First-principles data

- a-Hf0.63Ti0.19Al0.18Ox: r2SCAN+rVV10 (remark: a learned potential made the glass) vibrational entropy at 300 K 2.23 k_B per atom, zero-point energy 72.6 meV/atom
- As3In5S3 (space group Pmm2): r2SCAN+rVV10 isochoric heat capacity (50 K) 98 J/(mol K), isochoric heat capacity (100 K) 174 J/(mol K), isochoric heat capacity (200 K) 238 J/(mol K), isochoric heat capacity (298 K) 256 J/(mol K), isochoric heat capacity (600 K) 270 J/(mol K), isochoric heat capacity (1000 K) 273 J/(mol K)
- Nb (space group Im-3m): r²SCAN heat capacity at constant pressure at 300 K 25.3 J/(mol K), specific heat at 300 K 0.272 J/(g K), electrons part of heat capacity 1.0 J/(mol K) [measured: heat capacity 24.9 J/(mol K) (bcc, 293 K)]
- Cr5O8 (space group C2/m): r2SCAN+U energy above hull 80 meV/atom, states at Fermi level 0.42 per eV per atom, unenhanced Sommerfeld coefficient 13.0 mJ/(mol K²), density 5.04 g/cm³
- Eu3In2O7 (space group Cmc2_1): r²SCAN energy above hull 0.0 meV/atom, cohesive energy 5.24 eV/atom, states at Fermi level 1.00 per eV per atom, unenhanced Sommerfeld coefficient 28.2 mJ/(mol K²), density 7.74 g/cm³
- Zr10RhSb5 (space group I422): r²SCAN energy above hull 11 meV/atom, cohesive energy 5.47 eV/atom, states at Fermi level 0.65 per eV per atom, unenhanced Sommerfeld coefficient 24.6 mJ/(mol K²), density 7.76 g/cm³, formation energy with spin-orbit coupling -0.781 eV/atom
- Co4GaY4 (space group C2/m): r²SCAN energy above hull 56 meV/atom, cohesive energy 4.47 eV/atom, states at Fermi level 0.60 per eV per atom, unenhanced Sommerfeld coefficient 12.78 mJ/(mol K²), density 6.21 g/cm³
- amorphous zinc tin oxide (Sn/(Zn+Sn) = 0.4): r2SCAN+rVV10 (remark: a learned potential made the glass) vibrational entropy at 300 K 2.62 k_B per atom, zero-point energy 62.6 meV/atom
- La5N5Y (space group C2/m): r²SCAN energy above hull 62 meV/atom, cohesive energy 5.76 eV/atom, states at Fermi level 0.32 per eV per atom, unenhanced Sommerfeld coefficient 8.5 mJ/(mol K²), density 6.66 g/cm³
- CaCr6Ge6 (space group Amm2): r²SCAN energy above hull 0.0 meV/atom, cohesive energy 3.70 eV/atom, states at Fermi level 0.27 per eV per atom, unenhanced Sommerfeld coefficient 8.2 mJ/(mol K²), density 6.28 g/cm³
- AsBaFZn (space group P4/nmm): PET-OMAD-S (machine-learned potential) lowest optical phonon at the zone centre (negative if imaginary) 68.45 cm⁻¹, mean linear thermal expansion coefficient at 300 K 18.37 10⁻⁶/K, mean Grüneisen parameter at 300 K 1.489, heat capacity at constant pressure at 300 K 97.48 J/(mol K), entropy at 298.15 K 148.88 J/(mol K)
- Nb2VMn3 (space group R-3m), double counting: fixed, bands: r2scan, kelvin: 600: r2SCAN+DMFT at 600 K with a fixed double counting magnetic ions' share of the states at the poorer edge of the gap by DMFT, taken as 0 if there is no gap or a wide band sets it 0.00 %, electronic heat capacity coefficient by DMFT 24.6 mJ/(mol K²)